S₅Sn₂Tl₂ (C2/c); the Wannier-Mott model (on r²SCAN's masses and permittivity) (remark: by the Wannier-Mott model); S1 exciton binding energy on the G₀W₀ band structure 0.108 eV